crystal	space group	method	result
Hf2Ti2GeSi	P4mm	vdW-DF-cx	unit cell volume (6 atoms) 102.9 Å³
Fe₂NiSr₃O₆	No. 123	GGA-PBE	volume of the unit cell 163.3 Å³; number of formula units Z 1
SnZrS₄	No. 10	PBE+D3(BJ)	cell volume 133.7 Å³; number of atoms in the cell 6
Cs3NiGe5	R32	r²SCAN	unit-cell volume (hexagonal axes, 27 atoms) 832.7 Å³
Pd2Ge3	Pnma	PET-OMAD-S (machine-learned potential)	unit cell volume (Z = 4) 334.8 Å³
GaCoRe₂	No. 216	GGA-PBEsol	volume of the conventional unit cell 215.2 Å³; number of atoms in the cell 16
PbK₂F₆	No. 164	LDA	cell volume (Z = 1) 130.0 Å³
Al₂BiGa₅O₁₂	No. 146	GGA-PBE	volume of the unit cell (hexagonal axes, Z = 3) 630.6 Å³; volume per atom 10.51 Å³
NiPdSr	No. 74	SevenNet-0 (machine-learned potential)	cell volume (Z = 4) 228.2 Å³
ZnHgMgTe₃	No. 156	LDA	unit cell volume (6 atoms) 185.3 Å³
Al₄BaSe₇	No. 31	r²SCAN	unit cell volume (24 atoms) 640.3 Å³
B2 ScCd	Pm-3m	GGA-PBE	conventional cell volume 44.21 Å³; number of atoms in the cell 2
NiIrSi₂	No. 31	MACE-MPA-0 (machine-learned potential)	unit cell volume (8 atoms) 107.6 Å³; volume per atom 13.44 Å³
Bi₅As₃	No. 160	GGA-PBE	unit-cell volume (hexagonal axes, Z = 3) 761.8 Å³; volume per atom 31.74 Å³
B20 NiSi	No. 198	SCAN	unit cell volume 88.05 Å³; number of atoms in the cell 8
IrZr₂Si	No. 11	r²SCAN	unit cell volume (Z = 2) 149.9 Å³
H-phase AlTi₂C	-	r²SCAN	cell volume 110.8 Å³; number of atoms in the cell 8; volume per atom 13.85 Å³
La4RhAu2In	R-3m	GGA-PBEsol	cell volume V (hexagonal axes) 612.0 Å³; number of formula units Z 3
P2-CoNaO₂	-	PET-OMAD-S (machine-learned potential)	cell volume V (Z = 2) 74.71 Å³
InAg₂	No. 63	MACE-MPA-0 (machine-learned potential)	cell volume V (Z = 4) 235.5 Å³
Zr4TaGa2C3	R3m	GGA-PBE	cell volume (hexagonal axes) 472.8 Å³; number of atoms in the cell 30; volume per atom 15.76 Å³
BeKSb	No. 194	r2SCAN+rVV10	cell volume V (6 atoms) 163.4 Å³; volume per atom 27.24 Å³
Sn₂GeSi	No. 6	LDA	conventional cell volume 436.0 Å³; number of formula units Z 4; volume per atom 27.25 Å³
Pb₄C₃Ge	No. 156	rev-vdW-DF2	cell volume (Z = 1) 175.4 Å³; volume per atom 21.93 Å³